Simulation summary

molybdenum dinitride (space group P6_3/mmc) was studied in r²SCAN, where its highest phonon frequency ω_max equals 1124 cm⁻¹, its average phonon frequency ⟨ω⟩ equals 547 cm⁻¹, its Debye temperature Θ_D based on the mean phonon frequency ⟨ω⟩ equals 1050 K, its width of the largest phonon bandgap equals 237 cm⁻¹, its vibrational zero-point energy equals 101.8 meV/atom and its isochoric specific heat capacity (298 K) equals 0.356 J/(g K).
Al2SiTe (space group I-42d) was studied in a photovoltaic cell's simulation (drift-diffusion, with HSE06's gap and AMSET on r²SCAN's bands), where its light-to-electricity conversion efficiency under the lamp equals 3.7 %, its PV cell fill factor in lamplight equals 61 %, its I_sc per watt of incident lamp light equals 154 mA/W and its V_oc under lamp light equals 0.39 V.